Calculated properties

With r²SCAN, we obtain for Ba2Co3N2 (space group Cmce) a quadrupole coupling size (N) of 1.16 MHz and a highest NQR line (N) of 1.04 MHz. With r2SCAN with spin–orbit coupling, we obtain for Hg3SeS2 (space group Cc) (remark: The undoped crystal's own electrons and holes change the coefficient by 10 μV/K or more up to 10¹⁹ per cm³ at 300 K, up to 10²⁰ at 600 K and up to 10²⁰ at 900 K, and the second set's often at heavier doping and lower temperature too. Those values, of which some even have their sign reversed, hang on the overlap, and on giving electrons and holes the same relaxation time. r2SCAN can close a real gap) a undoped Seebeck coefficient (third, 300 K) of -51 μV/K, a undoped Seebeck coefficient (third, 600 K) of -41 μV/K and a undoped Seebeck coefficient (third, 900 K) of -35 μV/K. With r2SCAN+rVV10, we obtain for C₁₄H₁₇N₅O (space group P-1) an electrons per atom (filled shells, C 2p) of 2.9, a band centre from the valence band top (filled shells, C 2p) of -4.48 eV, an electrons per atom (filled shells, H 1s) of 0.7, a band centre from the valence band top (filled shells, H 1s) of -4.68 eV, an electrons per atom (filled shells, O 2p) of 3.8 and a band centre from the valence band top (filled shells, O 2p) of -5.82 eV. With r2SCAN+rVV10, we obtain for C₁₁H₁₂N₄O (space group C2/c) a field gradient Vzz (O) of -12.3 ×10²¹ V/m², a field gradient's asymmetry (O) of 0.96, a quadrupole coupling size (O) of 7.59 MHz and a highest NQR line (O) of 2.02 MHz. Calculations on InAu₂Sb (space group P2₁/m) (P21/m configuration, 40% heteroatomic pairs) with r²SCAN (remark: doubtful) yield a density of states within about 0.4 eV of the Fermi level of 0.371 states/eV per atom and an energy relative to the Pm order of 11.70 meV/atom. Calculations on BeMnTe2 (space group I-42d) (on the lattice of BeZnTe2) with HSE06 yield a largest spin moment on one atom of 4.483 μB. With r2SCAN+U, we obtain for Cr₂TaO₆ (space group P-31m) a magnetisation of 0.64 T and a spin polarisation at Fermi level of 100 %. With r2SCAN+U, we obtain for KZn₂UCl₈ (space group R-3) an energy above hull of 59 meV/atom and a density of 3.41 g/cm³. With r2SCAN+rVV10, we obtain for C3Se2Cl4 (space group P21/m) an electron mass (along b) of 1.9 m_e, an electron mass (at 5° from the normal to the ab plane) of 1.9 m_e and an electron mass (at 5° from a) of 16 m_e. Calculations on LiMgF3 (space group R3c) with r²SCAN yield a hole mass (in the ab plane) of 13 m_e and a hole mass (along c) of 4.2 m_e. With r²SCAN, we obtain for Ni3Sn-type MoRh₃ (at T = 300 K) (remark: metallic, and in good metals electrons carry most of the heat; the lattice part leaves out scattering by electrons, so may be too high) an electronic thermal conductivity by Wiedemann Franz at 300 K of 37 W/(m K), a lattice thermal conductivity of 18 W/(m K), an isotopically pure lattice thermal conductivity of 21 W/(m K), a lattice thermal conductivity in 100 nm grains of 14 W/(m K), a lattice thermal diffusivity of 6.7 mm²/s, an isochoric heat capacity of 2.77 MJ/(m³ K) and a heat capacity weighted anharmonic linewidth percent of frequency of 0.35. With r²SCAN, we obtain for Mn₉Co₄Ga₁₁ (space group Cm) an electrons per atom (filled shells, Mn 3d) of 5.6, a band centre from the Fermi level (filled shells, Mn 3d) of -3.18 eV, an electrons per atom (filled shells, Co 3d) of 8.0, a band centre from the Fermi level (filled shells, Co 3d) of -1.93 eV, an electrons per atom (filled shells, Ga 4s) of 1.2 and a band centre from the Fermi level (filled shells, Ga 4s) of -7.27 eV. Calculations on CdSb₂O₆ (space group P-31m) with r²SCAN yield an electron Frohlich coupling of 1.37, an electron polaron binding of 79 meV, an electron polaron mass of 0.34 m_e, a hole Frohlich coupling of 6.18 and a mean longitudinal polar phonon of 57 meV. Calculations on NbVO₅ (space group Pmn2₁) (+2.4% (001) biaxial strain) with r²SCAN yield a volume of 13.5 Å³ per atom. With r2SCAN+U, we obtain for Y₂ScVO₆ (space group R3) a formation energy of -3.56 eV per atom. Calculations on ScRu₆As₄ (space group P-6m2) with r²SCAN yield a resistivity times mean free path along worst axis of 43.8 ×10⁻¹⁶ Ω m².